DFT results

We ran r2SCAN+rVV10 on Cu2Ca3O4Br2 in I4/mmm and found that its mean phonon frequency ⟨ω⟩ for Ca atoms is 201 1/cm, its mean phonon frequency ⟨ω⟩ for Cu atoms is 228 1/cm, its mean phonon frequency ⟨ω⟩ for O atoms is 380 1/cm and its mean phonon frequency ⟨ω⟩ for Br atoms is 104 1/cm.
We ran r2SCAN+rVV10 on BiMg2BaSb in P3m1 and found that its mean phonon frequency ⟨ω⟩ for Ba atoms is 81 1/cm, its mean phonon frequency ⟨ω⟩ for Mg atoms is 205 1/cm, its mean phonon frequency ⟨ω⟩ for Bi atoms is 75 1/cm and its mean phonon frequency ⟨ω⟩ for Sb atoms is 101 1/cm.